LuLaO2 in #166 | DFT-r2SCAN | ρλ product along [001]: 130.8 10⁻¹⁶ Ω m²
Cu2Zn3 in #164 | DFT-PBEsol | ρλ product along [001]: 7.410 10⁻¹⁶ Ω m²
IrCuAl2 in #187, cell parameters taken from NiCuAl2 | SOGGA11 | ρλ product along [001]: 6.733 10⁻¹⁶ Ω m²
Sc2O in #141 | DFT-PBEsol | ρλ product along [001]: 15.84 10⁻¹⁶ Ω m²
ordered Ta0.5Nb0.5Mo2 in #164 | DFT-r2SCAN | ρλ product along [001]: 7.335 10⁻¹⁶ Ω m²
Ba3InO in #221, +3% biaxial (001) strain at constant perpendicular cell length | DFT-r2SCAN | ρλ product along [001]: 17.91 10⁻¹⁶ Ω m² | avg. in-plane stress (+ = tension): 1.944 GPa